Simulation summary

tetragonal YRu₂P₂ (I4/mmm, No. 139) / HSE06 / unit cell volume 153.2 Å³ / number of formula units Z 2 / volume per atom 15.32 Å³
rhombohedral cadmium metagermanate (R3̄c, No. 167) / r2SCAN / unit cell volume (hexagonal axes, 30 atoms) 311.3 Å³
monoclinic Ba₂ZrRuO₆ (C2/m, No. 12) / PBE / unit cell volume (Z = 2) 288.1 Å³
trigonal PbZrI₆ (P3̄1c, No. 163) / r2SCAN+rVV10 / unit cell volume 669.1 Å³ / number of formula units Z 2 / volume per atom 41.82 Å³
tetragonal carbon diselenide (P4₂/mnm, No. 136) / optPBE-vdW / unit cell volume (Z = 2) 199.2 Å³
triclinic SiS₃ (P1̄, No. 2) / r2SCAN+rVV10 / unit cell volume 1597 Å³ / number of formula units Z 16 / volume per atom 24.95 Å³
triclinic trivanadium pentoxide (P1̄, No. 2) / r2SCAN+U / unit cell volume (16 atoms) 164.8 Å³
tetragonal hafnium(IV) silicate (P4̄m2, No. 115) / PBE / unit cell volume (Z = 1) 62.29 Å³
simple cubic arsenic / r2SCAN / unit cell volume 19.73 Å³ / number of atoms in the cell 1
tetragonal MoO(AsO₄) (P4/n, No. 85) / r2SCAN+U / unit cell volume 171.9 Å³ / number of atoms in the cell 14
trigonal MgZnSSe (P3m1, No. 156) / SevenNet-0 (machine-learned potential) / unit cell volume (4 atoms) 93.37 Å³ / volume per atom 23.34 Å³
ScSbO4 (I-4) / r2SCAN / unit cell volume 318.9 Å³ / number of formula units Z 2
triclinic Cr₄SbP₇ (P1, No. 1) / PBEsol / unit cell volume 158.7 Å³ / number of atoms in the cell 12
monoclinic K₂BaUI₈ (P2/m, No. 10) / r2SCAN+U / unit cell volume 619.8 Å³ / number of formula units Z 1 / volume per atom 51.65 Å³
Y6Zr3N8F2 (R-3m) / r2SCAN+rVV10 / unit cell volume (hexagonal axes, 57 atoms) 767.2 Å³
Ca3GeO (Imma) / r2SCAN / unit cell volume (20 atoms) 417.1 Å³
tetragonal InCu₂Ga (P4/mmm, No. 123) / PBEsol / unit cell volume 60.22 Å³ / number of formula units Z 1
Ti2W2Ru (I4/mmm) / PET-OMat-S (machine-learned potential) / unit cell volume (Z = 2) 155.3 Å³ / volume per atom 15.53 Å³
hexagonal CaCdGeP₂ (P6₃mc, No. 186) / r2SCAN / unit cell volume 233.3 Å³ / number of formula units Z 2
trigonal SrCaCu₂As₂ (P3̄m1, No. 164) / PBEsol / unit cell volume 122.6 Å³ / number of formula units Z 1
orthorhombic TaTiSi (Cmcm, No. 63) / MACE-MPA-0 (machine-learned potential) / unit cell volume 190.0 Å³ / number of atoms in the cell 12
rhombohedral RbKSn₂O₃ (R3̄m, No. 166) / PBE+D3(BJ) / unit cell volume (hexagonal axes, Z = 3) 466.5 Å³
cubic Ba₆In₂ON (Fm3̄m, No. 225) / PBEsol / unit cell volume 1298 Å³ / number of atoms in the cell 40 / volume per atom 32.45 Å³
monoclinic ZrPt₅ (P2/m, No. 10) / r2SCAN / unit cell volume 96.24 Å³ / number of formula units Z 1 / volume per atom 16.04 Å³
thenardite-type disilver sulfate / BLYP / unit cell volume (Z = 8) 922.3 Å³
hexagonal FrCoBr₃ (P6₃/mmc, No. 194) / r2SCAN+U+rVV10 / unit cell volume 313.9 Å³ / number of atoms in the cell 10 / volume per atom 31.39 Å³
cubic Cs₂RbAlF₆ (Fm3̄m, No. 225) / SevenNet-l3i5 (machine-learned potential) / unit cell volume (Z = 4) 779.0 Å³
triclinic Cu₂SnSiH₁₂ (P1̄, No. 2) / r2SCAN / unit cell volume 150.1 Å³ / number of formula units Z 1
monoclinic CaGeB₃ (C2/m, No. 12) / PBE / unit cell volume 268.4 Å³ / number of atoms in the cell 20
orthorhombic CsKSe₃ (Cmc2₁, No. 36) / PET-MAD-S 1.6 (machine-learned potential) / unit cell volume (20 atoms) 698.9 Å³
cubic Fr₂CdFe(CN)₆ (Fm3̄m, No. 225) / r2SCAN / unit cell volume 1235 Å³ / number of atoms in the cell 64
tetragonal ditantalum pentoxide (I4/mmm, No. 139) / SevenNet-0 (machine-learned potential) / unit cell volume 270.0 Å³ / number of atoms in the cell 14